Simulation summary

crystal, space group, method, result
GeSc₂Te, R3m, revTPSS, cell volume V (hexagonal axes) 275.8 Å³; number of formula units Z 3; volume per atom 22.99 Å³
Cu₂HgS₄Sn, I-42m, r2SCAN, conventional cell volume (Z = 2) 341.3 Å³
Rh₃S₂Tl₂, R-3m, r²SCAN+rVV10, "unit cell volume (hexagonal axes, Z = 3) 387.2 Å³"
Mn2AlIn, P4/mmm, PBEsol, cell volume V (4 atoms) 58.32 Å³
Se₆Tl₃U₂V, C2/m, r²SCAN+rVV10, volume of the unit cell 667.2 Å³; number of atoms in the cell 24; volume per atom 27.80 Å³
Al₂SrZn₂, Fmmm, MS-B86bl, unit cell volume 415.8 Å³; number of formula units Z 4
Na₂Si, Fd-3m, r2SCAN, cell volume V (96 atoms) 2647 Å³
Ag₄NbPt, F-43m, PBEsol, unit-cell volume 401.5 Å³; number of atoms in the cell 24
CaCl₆Pd, R-3m, r²SCAN+D3(BJ), "unit cell volume (hexagonal axes, Z = 3) 672.1 Å³; volume per atom 28.00 Å³"
Ca3ZrO5, C2/m, r2SCAN, volume of the unit cell (Z = 8) 1072 Å³; volume per atom 14.89 Å³
MgCdO2, R-3m, vdW-DF2, "cell volume V (hexagonal axes, 12 atoms) 145.6 Å³; volume per atom 12.13 Å³"
O₄TiW, Pmn2₁, PBEsol, cell volume (12 atoms) 129.1 Å³; volume per atom 10.76 Å³